Simulation summary

| crystal | symmetry | theory | result |
|---|---|---|---|
| CsF6Fe3O6Se2 | P-3m1 | HSE | high-frequency dielectric constant 3.00; index of refraction (n) 1.73; birefringence Δn 0.225; reflectivity below the band gap 0.072; clamped-ion polarisability 26.3 Å³ per formula unit |
| CuGaRhO4 (copper gallium rhodium oxide) | P4_122 | r²SCAN | square root of the per-axis mean-square displacement (MSD) of Cu at 0 K 0.048 angstrom; square root of the per-axis mean-square displacement (MSD) of Ga at 0 K 0.036 angstrom; square root of the per-axis mean-square displacement (MSD) of Rh at 0 K 0.030 angstrom; square root of the per-axis mean-square displacement (MSD) of O at 0 K 0.051 angstrom |